Calculated properties

Calculations on NiCo2Te6 in P-31m with r2SCAN+rVV10 yield an energy of exfoliation of 36.8 meV/Å², an energy per atom required to isolate a layer from the bulk of 153 meV per atom, a N(E_F) of the monolayer of 0.38 per eV per atom, a monolayer WF of 5.09 eV and a layer thickness d (between outermost atomic centres) of 2.89 Å.